Calculated properties

Gd3Ni2 in R-3 by r2SCAN -> density 8.56 g/cm³, energy above competing phases 17 meV/atom, cohesive energy 4.51 eV/atom, states at Fermi level 0.73 per eV per atom
BaCaZr2O6 in P4/mmm, in the unit cell of SrCaZr2O6 by WC -> calculated band gap 3.14 eV
ZnMoN2 in P6_3/mmc by r2SCAN -> density 8.05 g/cm³, cohesive energy 4.59 eV/atom
Sc2Te2ClI in P3m1 by GLLB-SC -> hole mass (harmonic mean over directions) 0.646 m_e